Calculated properties

Task: estimate the r2SCAN+DMFT at 600 K with J = 1.15 eV and a fixed double counting result for Fe3GaSi2 (space group P6/mmm) (j: 1.15, double counting: fixed, bands: r2scan, kelvin: 600).
Answer: relative change in resistivity for a tenfold reduction in the assumed scattering rate 9 % and paramagnetic DMFT electronic thermal conductivity at 600 K 11.3 W/m·K